Computed values

compound	symmetry	method	cell volume V (hexagonal axes, 30 atoms) [Å³]
ordered CdSe0.2S0.8	R3m	HSE06+D3	753.6